[DFT (r2SCAN)] In4Al2N3As3 (P3m1, No. 156), at 3 GPa: volume change = -3.187 %
[hybrid DFT (HSE06)] Sc2GaAlN4 (P4/mmm), at 3 GPa: volume change = -1.282 %
[DFT (r2SCAN)] MgScNO (P4/mmm), at 7.5 GPa: volume change = -3.610 %